Computed values

Q: What does r²SCAN+rVV10 give for InBa$_{11}$Sb$_9$ in Iba2, #45?
A: The V/N is 39.2 Å³ per atom.